Simulation summary

Ga2S3 (gallium(III) sulfide) (space group No. 36) by r2SCAN+rVV10 => unit-cell volume 2089 Å³, number of atoms in the cell 80, volume per atom 26.11 Å³
Cd4Se2STe (space group No. 6) by TM => unit-cell volume (8 atoms) 231.9 Å³
thortveitite-type manganese pyrophosphate by r2SCAN+rVV10 => unit-cell volume 249.5 Å³, number of atoms in the cell 22
KCaH3 (space group No. 62) by DFT (PBE) => unit-cell volume (20 atoms) 355.6 Å³, volume per atom 17.78 Å³
Pd5SiSb (space group P4/mmm) by r2SCAN meta-GGA => unit-cell volume 110.5 Å³, number of atoms in the cell 7
PtCoCuNi5 (space group I212121) by PET-OMat-S (machine-learned potential) => unit-cell volume (Z = 4) 370.5 Å³
PdH (space group Fm-3m) by r2SCAN meta-GGA => unit-cell volume 68.96 Å³, number of atoms in the cell 8, volume per atom 8.620 Å³
TeSeO4 (space group Ima2) by r2SCAN+D4 => unit-cell volume 367.7 Å³, number of atoms in the cell 24, volume per atom 15.32 Å³
HfTaMoBi (space group No. 139) by DFT (PBEsol) => unit-cell volume (16 atoms) 344.8 Å³, volume per atom 21.55 Å³
ScGa2AlO6 (space group No. 146) by DFT (PBE) => unit-cell volume (hexagonal axes, 30 atoms) 304.9 Å³
Pa2Pt4BeSi3 (space group P-4m2) by r2SCAN meta-GGA => unit-cell volume (10 atoms) 167.7 Å³
Sc3In3HfSe8 (space group R-3m) by r2SCAN+rVV10 => unit-cell volume (hexagonal axes) 1176 Å³, number of formula units Z 3, volume per atom 26.13 Å³